Q: What does r2SCAN+rVV10 give for BaTeCl in Cmce?
A: The unit-cell volume is 853.7 Å³ and the number of atoms in the cell is 24.

Q: What does DFT (PBEsol) give for CaF2 in Fm-3m?
A: The volume of the unit cell (Z = 4) is 159.3 Å³.

Task: estimate the DFT (PBEsol) result for ordered Sr6AgAl0.5In0.5 in Cmmm.
Answer: unit-cell volume 1301 Å³, number of atoms in the cell 32 and volume per atom 40.65 Å³

Task: estimate the DFT (PBE) result for lanthanum bismuth aluminum oxide (LaBiAl2O6) in P4_2/mcm.
Answer: volume of the unit cell 222.4 Å³ and number of formula units Z 2

Q: What does hybrid DFT (HSE06) give for hafnium niobium germanide (Hf2NbGe2) in P4/mbm?
A: The cell volume is 180.1 Å³, the number of formula units Z is 2 and the volume per atom is 18.01 Å³.

Task: estimate the SevenNet-0 (machine-learned potential) result for vanadium nitride (VN) in P-62m.
Answer: cell volume V (6 atoms) 55.95 Å³ and volume per atom 9.325 Å³

Q: What does DFT (r2SCAN) give for LaPdIn3 in I4mm?
A: The conventional cell volume (10 atoms) is 249.3 Å³.

Task: estimate the DFT-LDA result for barium iron sulfide (BaFe2S4) in I4/m.
Answer: unit cell volume (14 atoms) 261.0 Å³

Q: What does DFT (r2SCAN) give for AgAuInAlTe4 in C2?
A: The unit cell volume is 511.8 Å³ and the number of formula units Z is 2.

Task: estimate the DFT (r2SCAN) result for nickel tungsten boride (NiW3B4) in Cm.
Answer: cell volume V (Z = 2) 159.9 Å³

Q: What does DFT (r2SCAN) give for Tl4SnSe3S in P-1?
A: The unit cell volume (Z = 2) is 577.3 Å³.

Task: estimate the DFT-LDA result for SnSi2O6 in C2.
Answer: unit-cell volume (Z = 2) 241.8 Å³ and volume per atom 13.43 Å³